Calculated properties

IrCo2 (P-3m1), +0.8% biaxial strain in the (0001) plane
functional: PBEsol
length of lattice vector a: 2.618 Å
length of lattice vector c: 6.106 Å
density ρ: 14.20 g cm⁻³
avg. NN distance r$_{NN}$: 2.484 Å
shortest center-to-vertex distance in the Ir coordination polyhedron: 2.588 Å
longest Ir bond length in the first coordination shell: 2.618 Å

Y2Ge2O7 (P43212)
functional: r2SCAN+D3(BJ)-ATM
remark: without LO-TO splitting
top zone-centre optical mode: 891 cm^-1

Pt$_{2}$ZrMgSb$_{2}$ (I$\bar{4}$2d)
functional: r2SCAN
second-order elastic constant C$_{11}$: 185 GPa
second-order elastic constant C$_{12}$: 92.2 GPa
second-order elastic constant C$_{13}$: 89.6 GPa
second-order elastic constant C$_{33}$: 185 GPa
second-order elastic constant C$_{44}$: 66.1 GPa
second-order elastic constant C$_{66}$: 61.1 GPa

AuCaAs (P$\bar{6}$m2), +3% uniaxial strain along [1-100]
functional: PBEsol
calculated energy band gap: 0.00 eV